DFT results

Crystal, Space group, Method, Energy relative to the I-42d order [meV/atom]
ordered Mg0.5Hg0.5Te, Amm2, DFT-PBEsol, -2.686